{"formula": "monoclinic K2Ag2NpTe4", "sg": "C2/m", "xc": "r2SCAN+rVV10", "maximum sphere-projected spin moment [μ_B]": 3.36}
{"formula": "monoclinic ScMgZn11", "sg": "C2/m", "xc": "DFT-r2SCAN", "absolute value of eQV_zz/h at the magnesium nucleus [MHz]": 3.77, "highest nuclear quadrupole resonance frequency of magnesium [MHz]": 1.06}
{"formula": "A15 vanadium-gallium", "xc": "vdW-DF3-opt1", "atomic volume [Å^3/atom]": 13.2}
{"formula": "K3AgNi2F9", "sg": "C2/m", "xc": "r2SCAN+U", "E_hull [meV atom⁻¹]": 15, "mass per unit volume [g/cm^3]": 4.07}